First-principles data

YZrN2 [R-3m, #166], Cu interstitial defect / r2SCAN / Cu–host binding energy for a single guest atom -5.92 eV / lattice volume expansion due to a single copper interstitial 16.5 Å^3 / change in total magnetic moment of the cell on adding one Cu atom 0.00 μB
MoTeO6 [R-3, #148], Cu interstitial defect / r2SCAN (remark: may include the filling of a band) / Cu–host binding energy for a single guest atom -0.15 eV